| compound | theory | result |
|---|---|---|
| Hf3Te2(001) (I4/mmm) on InSb(110) (F-43m) | r2SCAN+rVV10 | d_min (film–substrate) 3.72 angstrom; interface dipole potential step ΔV -0.19 eV |
| Nb2Se(001) (C2/m) on NaCl(100) (Fm-3m) | r2SCAN+rVV10 | d_min (film–substrate) 3.01 angstrom; interface dipole potential step ΔV 0.407 eV |
| Al(100) (Fm-3m) on CuInSe2(110) (I-42d), lattice match 2 | r2SCAN+rVV10 | d_min (film–substrate) 2.39 angstrom; interface dipole potential step ΔV -0.299 eV |
| Au(111) (Fm-3m) on SiO2(101) (I-42d) | r2SCAN+rVV10 | d_min (film–substrate) 2.17 angstrom |
| Fm-3m Pb(100) on Pnma NaMgF3(101) | r2SCAN+rVV10 | d_min (film–substrate) 2.90 angstrom; interface dipole potential step ΔV 0.272 eV |
| MgGeP2(001) (I-42d) on InGaAs2(001) (P-4m2) [zincblende (100)] | r2SCAN+rVV10 | closest approach of atoms across the junction 2.40 angstrom |
| SiO2(110) (I-42d) on ScN(100) (Fm-3m) | r2SCAN+rVV10 | d_min (film–substrate) 1.77 angstrom |
| ZrAl3(001) (I4/mmm) on ZnGa2O4(100) (Fd-3m) | r2SCAN+rVV10 | d_min (film–substrate) 1.83 angstrom; interface dipole potential step ΔV -0.907 eV |
| Ti(10-10) (P63/mmc) on BeSiN2(100) (Pna21) | r2SCAN+rVV10 | d_min (film–substrate) 2.28 angstrom; interface dipole potential step ΔV 0.667 eV |
| P213 RhSi(100) on Fm-3m NaBr(100) | r2SCAN+rVV10 | d_min (film–substrate) 2.98 angstrom; interface dipole potential step ΔV 0.926 eV |
| Gd3BiO3(100) (C2/m) on Si(100) (Fd-3m) | r2SCAN+rVV10 | d_min (film–substrate) 1.77 angstrom; interface dipole potential step ΔV -2.15 eV |
| I41md NbAs(103) on R-3c LaAlO3(11-20) | r2SCAN+rVV10 | d_min (film–substrate) 2.04 angstrom; interface dipole potential step ΔV 0.942 eV |
| LaCu2(10-10) (P6/mmm) on KTbS2(10-14) (R-3m) | r2SCAN+rVV10 | d_min (film–substrate) 2.21 angstrom; interface dipole potential step ΔV 1.16 eV |
| P-62m Pd2Si(10-10) on F-43m AlAs(110) | r2SCAN+rVV10 | d_min (film–substrate) 2.39 angstrom |
| Ta3Al2C(100) (P4132) on InNbO4(11-1) (P2/c), lattice match 2 | r2SCAN+rVV10 | d_min (film–substrate) 1.78 angstrom; interface dipole potential step ΔV -0.120 eV |
| Sn(100) (I41/amd) on C(111) (Fd-3m) | r2SCAN+rVV10 | d_min (film–substrate) 2.32 angstrom |
| YPd3(110) (Pm-3m) on BN(110) (F-43m) | r2SCAN+rVV10 | d_min (film–substrate) 2.11 angstrom; interface dipole potential step ΔV -0.44 eV |
| CoGe(001) (C2/m) on AlGaAs2(001) (P-4m2) [zincblende (100)] | r2SCAN+rVV10 | d_min (film–substrate) 2.33 angstrom |
| Ag(111) (Fm-3m) on BaSb2O6(10-11) (P-31m) | r2SCAN+rVV10 | d_min (film–substrate) 2.22 angstrom; interface dipole potential step ΔV -0.566 eV |
| P-3m1 ZrTe2(0001) on Ia-3 Lu2O3(110) | r2SCAN+rVV10 | d_min (film–substrate) 3.13 angstrom; interface dipole potential step ΔV 0.377 eV |
| La2O2S(0001) (P-3m1) on C(110) (Fd-3m) | r2SCAN+rVV10 | d_min (film–substrate) 1.42 angstrom |
| LiPd(10-11) (P-6m2) on CuGaS2(110) (I-42d) | r2SCAN+rVV10 | d_min (film–substrate) 2.29 angstrom; interface dipole potential step ΔV -0.797 eV |
| R-3c Zr3O(11-23) on F-43m BeTe(110) | r2SCAN+rVV10 | d_min (film–substrate) 2.56 angstrom; interface dipole potential step ΔV -0.31 eV |
| BaNb4O6(100) (P4/mmm) on RbTmO2(0001) (R-3m) | r2SCAN+rVV10 | d_min (film–substrate) 3.37 angstrom; interface dipole potential step ΔV 1.85 eV |